| formula | space group | method | remark | result |
|---|---|---|---|---|
| FeGa2Al6 | I4/mmm, no. 139 | r²SCAN | - | cell volume 277.2 Å³; number of atoms in the cell 18 |
| Nb2Ni5Pd5 | Pmmm | GGA-PBEsol | - | cell volume 158.7 Å³; number of atoms in the cell 12 |
| Ag2HgGeS4 | Pc, no. 7 | r²SCAN | - | cell volume (16 atoms) 370.9 Å³; volume per atom 23.18 Å³ |
| BiB3O6 (BIBO) | C2, no. 5 | r2SCAN+rVV10 | - | cell volume (Z = 2) 216.0 Å³; volume per atom 10.80 Å³ |
| Zr4FeNiBi2 | Pm, no. 6 | HSE | - | cell volume (Z = 1) 165.5 Å³ |
| CaMn2Zn3 | P6/mmm, no. 191 | GGA-PBE | - | cell volume 322.0 Å³; number of atoms in the cell 18 |
| Ba3SiO | Imma, no. 74 | r²SCAN | - | cell volume 616.4 Å³; number of atoms in the cell 20 |
| Ta2TiW3 | Cmmm, no. 65 | r²SCAN | - | cell volume (Z = 2) 198.5 Å³ |
| In3BiTe | P3m1, no. 156 | r2SCAN+rVV10 | - | cell volume (5 atoms) 175.5 Å³ |
| Mg2W3O8 | P63mc, no. 186 | r²SCAN | - | cell volume (Z = 2) 287.0 Å³ |
| Ti6Sn2O | I4/mmm, no. 139 | r²SCAN | - | cell volume (18 atoms) 291.6 Å³; volume per atom 16.20 Å³ |
| Mg2Zn2TeS3 | Cm, no. 8 | HSE | - | cell volume 375.4 Å³; number of atoms in the cell 16 |
| Hf4PtCu | P4/mmm, no. 123 | r²SCAN | - | cell volume (Z = 1) 113.8 Å³ |
| BaAu2 | P6/mmm | vdW-DF | - | cell volume (Z = 1) 92.48 Å³ |
| WOsIr2 | Cmcm, no. 63 | r²SCAN | - | cell volume 230.6 Å³; number of atoms in the cell 16 |
| Gd2YO3ClF2 | P4/nmm, no. 129 | r2SCAN+rVV10 | - | cell volume (18 atoms) 265.5 Å³ |
| Ba2Ca2Sb2O | I4/mmm, no. 139 | GGA-PBEsol | - | cell volume (Z = 2) 411.0 Å³ |
| InGa2Sb2As | I-4m2, no. 119 | GGA-PBE | - | cell volume (Z = 2) 359.0 Å³ |
| KSb5S8 | Pc, no. 7 | LDA | - | cell volume (56 atoms) 1334 Å³; volume per atom 23.82 Å³ |
| Zn2LaAuTe4 | P2/m | r²SCAN | doubtful: the cell's symmetry or starting geometry may have kept it from a lower structure | cell volume (8 atoms) 223.4 Å³ |
| Ca3Cu7Zn2 | R-3m | HSE | - | cell volume (hexagonal axes, 36 atoms) 619.2 Å³; volume per atom 17.20 Å³ |
| 211 MAX phase Nb2AlC | - | r²SCAN | - | cell volume 116.4 Å³; number of atoms in the cell 8; volume per atom 14.55 Å³ |
| La2Rh4BiAs3 | P-4m2, no. 115 | r²SCAN | - | cell volume (Z = 1) 197.3 Å³; volume per atom 19.73 Å³ |
| YMnAs2 | P4/nmm | GGA-PBE | - | cell volume 148.7 Å³; number of atoms in the cell 8; volume per atom 18.59 Å³ |